DFT results

optB86b-vdW predicts that Tl3SbSe3 (R3m, rhombohedral) has a unit cell volume (hexagonal axes, 21 atoms) of 642.2 Å³.
MACE-MPA-0 (machine-learned potential) gives HfSiO4 (P21, monoclinic) a unit cell volume (12 atoms) of 281.1 Å³ and a volume per atom of 23.42 Å³.
vdW-DF-C09 predicts that W2OF8 (C2/m, monoclinic) has a unit cell volume of 328.4 Å³ and a number of atoms in the cell of 22.
rigid-ion Morse (force field) predicts that cubic ZrO2 has a unit cell volume of 132.1 Å³ and a number of atoms in the cell of 12.
r2SCAN meta-GGA predicts that Co2TaGe (I4/mmm, tetragonal) has a unit cell volume (16 atoms) of 206.7 Å³ and a volume per atom of 12.92 Å³.
rev-vdW-DF2 gives Hf2ZrSn2Te10 (P-3m1, trigonal) a unit cell volume (15 atoms) of 461.3 Å³.
PBE+D3(BJ) predicts that SnMoS4 (P-6m2, hexagonal) has a unit cell volume of 116.6 Å³ and a number of formula units Z of 1.
r2SCAN meta-GGA predicts that Ti2GeO6 (C2, monoclinic) has a unit cell volume (18 atoms) of 295.1 Å³.
DFT (PBEsol) gives matlockite-type CaFI (P4/nmm, tetragonal) a unit cell volume (6 atoms) of 142.4 Å³ and a volume per atom of 23.73 Å³.
r2SCAN+U gives SnVSbO6 (P-31c, trigonal) a unit cell volume of 201.8 Å³ and a number of atoms in the cell of 18.
r2SCAN meta-GGA gives Au2Cu3In (P-62m, hexagonal) a unit cell volume (Z = 1) of 91.99 Å³.
r2SCAN meta-GGA predicts that MgRu6P4 (P-6m2, hexagonal) has a unit cell volume of 149.3 Å³ and a number of formula units Z of 1.
r2SCAN meta-GGA predicts that Ti4Ru (R-3m) has a unit cell volume (hexagonal axes, Z = 3) of 238.9 Å³.
r2SCAN meta-GGA predicts that Ba(ClO4)2·3H2O (P63/m, hexagonal) has a unit cell volume (40 atoms) of 440.0 Å³.
HSE06 hybrid DFT predicts that NbMo2 (Fd-3m) has a unit cell volume (24 atoms) of 404.6 Å³ and a volume per atom of 16.86 Å³.
r2SCAN meta-GGA predicts that CoPb (P6/mmm, hexagonal) has a unit cell volume of 115.6 Å³, a number of atoms in the cell of 6 and a volume per atom of 19.26 Å³.
r2SCAN+rVV10 predicts that BaPdSc2O6 (P63/mcm, hexagonal) has a unit cell volume (Z = 2) of 315.2 Å³.
SCAN gives SbSeI (Pnma, orthorhombic) a unit cell volume of 400.1 Å³, a number of atoms in the cell of 12 and a volume per atom of 33.34 Å³.
r2SCAN+U gives MnV2O7 (R-3, rhombohedral) a unit cell volume (hexagonal axes, 30 atoms) of 454.2 Å³.
r2SCAN meta-GGA gives LaScCu2Sn2 (P-3m1) a unit cell volume of 131.3 Å³, a number of formula units Z of 1 and a volume per atom of 21.88 Å³.
MACE-MPA-0 (machine-learned potential) gives Ga3P2As (Imm2, orthorhombic) a unit cell volume of 260.9 Å³ and a number of atoms in the cell of 12.
r2SCAN meta-GGA predicts that PbSi4C4Sn (P3m1) has a unit cell volume of 145.7 Å³ and a number of formula units Z of 1.
BEEF-vdW predicts that TiCuGa2 (Cmcm, orthorhombic) has a unit cell volume of 245.3 Å³ and a number of atoms in the cell of 16.
DFT (PBEsol) gives CdHg3Se2STe (Cm, monoclinic) a unit cell volume of 465.8 Å³ and a number of formula units Z of 2.
MACE-MPA-0 (machine-learned potential) gives Fe9In2GeC3 (P-3m1, trigonal) a unit cell volume (15 atoms) of 171.3 Å³ and a volume per atom of 11.42 Å³.
r2SCAN meta-GGA predicts that InGa2AlO6 (R-3) has a unit cell volume (hexagonal axes, 30 atoms) of 314.7 Å³ and a volume per atom of 10.49 Å³.
DFT-LDA gives TiTaMo4 (Cmmm, orthorhombic) a unit cell volume of 184.4 Å³ and a number of atoms in the cell of 12.
DFT (PBE) predicts that Fe5Pd (P-3m1) has a unit cell volume of 76.32 Å³, a number of formula units Z of 1 and a volume per atom of 12.72 Å³.
rSCAN gives Cs3ScF6 (Fm-3m) a unit cell volume (40 atoms) of 888.1 Å³ and a volume per atom of 22.20 Å³.
r2SCAN meta-GGA predicts that Ti2TaAlC2 (P63/mmc, hexagonal) has a unit cell volume of 155.3 Å³, a number of atoms in the cell of 12 and a volume per atom of 12.94 Å³.
SevenNet-l3i5 (machine-learned potential) gives K2AgSb (Cmcm, orthorhombic) a unit cell volume of 564.8 Å³ and a number of formula units Z of 4.
HISS predicts that NbIr2Pt (P4/mmm, tetragonal) has a unit cell volume of 58.83 Å³, a number of atoms in the cell of 4 and a volume per atom of 14.71 Å³.